Simulation summary

| compound | symmetry | method | highest polar longitudinal frequency [cm-1] |
|---|---|---|---|
| AgMg2GaTe4 | I-42m | r2SCAN and r2SCAN+rVV10 | 287 |